Simulation summary

At the MACE-MPA-0 (machine-learned potential) level, Cu3W2Mo2YO12 (C2/m) shows a K0 of 198 GPa.
According to r²SCAN+rVV10, Y6Ge2Te3S (C2/m) has an elastic constant C44 of 73.3 GPa, an elastic constant C55 of 40.4 GPa, an elastic constant C66 of 34.8 GPa, an elastic constant C15 of 17.9 GPa, an elastic constant C25 of -9.9 GPa and an elastic constant C35 of -8.7 GPa.